Calculated properties

CrCmO3 (Pnma) by HSE -> sizes of the largest moments within atomic spheres (Cm) 6.41 μB, sizes of the largest moments within atomic spheres (Cr) 2.42 μB